DFT results

r²SCAN gives TiAl$_2$O$_5$ (space group Cmc2$_1$) (remark: signs depend on the cell's orientation) a piezoelectric strain tensor component d$_{15}$ of -0.1 pC/N, a piezoelectric strain tensor component d$_{24}$ of 3.1 pC/N, a piezoelectric strain tensor component d$_{31}$ of 2.3 pC/N, a piezoelectric strain tensor component d$_{32}$ of -3.3 pC/N and a piezoelectric strain tensor component d$_{33}$ of -0.4 pC/N.
r²SCAN gives Mo$_2$Sr$_3$N$_6$ (space group Imm2) (remark: signs depend on the cell's orientation) a piezoelectric strain tensor component d$_{15}$ of 12.1 pC/N, a piezoelectric strain tensor component d$_{24}$ of 5.0 pC/N, a piezoelectric strain tensor component d$_{31}$ of -65.3 pC/N, a piezoelectric strain tensor component d$_{32}$ of -57.4 pC/N and a piezoelectric strain tensor component d$_{33}$ of 214 pC/N.
r²SCAN gives WTiZnBa$_3$O$_9$ (space group P6$_3$mc) (remark: signs depend on the cell's orientation) a piezoelectric strain tensor component d$_{15}$ of -7.0 pC/N, a piezoelectric strain tensor component d$_{31}$ of -1.1 pC/N and a piezoelectric strain tensor component d$_{33}$ of 0.7 pC/N.
r2SCAN+rVV10 and r2SCAN gives ZnGaAlTe3Se (space group P1) (remark: signs depend on the cell's orientation) a piezoelectric strain tensor component d$_{21}$ of -0.5 pC/N, a piezoelectric strain tensor component d$_{22}$ of 0.9 pC/N, a piezoelectric strain tensor component d$_{23}$ of 0.0 pC/N, a piezoelectric strain tensor component d$_{24}$ of -0.1 pC/N, a piezoelectric strain tensor component d$_{25}$ of -1.6 pC/N and a piezoelectric strain tensor component d$_{26}$ of -0.4 pC/N.
r²SCAN gives Nb$_2$Sr$_6$O$_{11}$ (space group P1) (remark: signs depend on the cell's orientation) a piezoelectric strain tensor component d$_{31}$ of -0.2 pC/N, a piezoelectric strain tensor component d$_{32}$ of 0.3 pC/N, a piezoelectric strain tensor component d$_{33}$ of -0.2 pC/N, a piezoelectric strain tensor component d$_{34}$ of 0.3 pC/N, a piezoelectric strain tensor component d$_{35}$ of 0.9 pC/N and a piezoelectric strain tensor component d$_{36}$ of -0.6 pC/N.
r²SCAN gives layered perovskite Nb$_2$Sr$_2$O$_7$ (space group Cmc2$_1$) (remark: signs depend on the cell's orientation) a piezoelectric strain tensor component d$_{15}$ of -15.2 pC/N, a piezoelectric strain tensor component d$_{24}$ of 22.4 pC/N, a piezoelectric strain tensor component d$_{31}$ of 11.4 pC/N, a piezoelectric strain tensor component d$_{32}$ of 6.0 pC/N and a piezoelectric strain tensor component d$_{33}$ of -24.2 pC/N.
r²SCAN predicts that Nb$_7$TaLi$_8$O$_{24}$ (space group R3) (remark: signs depend on the cell's orientation) has a piezoelectric strain tensor component d$_{11}$ of 0.2 pC/N, a piezoelectric strain tensor component d$_{14}$ of 0.1 pC/N, a piezoelectric strain tensor component d$_{15}$ of -63.6 pC/N, a piezoelectric strain tensor component d$_{22}$ of 20.3 pC/N, a piezoelectric strain tensor component d$_{31}$ of 0.5 pC/N and a piezoelectric strain tensor component d$_{33}$ of -7.3 pC/N.
r2SCAN+rVV10 and r2SCAN predicts that NbAg$_3$Te$_2$Se$_2$ (space group Cmm2) (remark: signs depend on the cell's orientation) has a piezoelectric strain tensor component d$_{15}$ of -14.3 pC/N, a piezoelectric strain tensor component d$_{24}$ of 12.7 pC/N, a piezoelectric strain tensor component d$_{31}$ of -2.9 pC/N, a piezoelectric strain tensor component d$_{32}$ of 3.7 pC/N and a piezoelectric strain tensor component d$_{33}$ of 0.4 pC/N.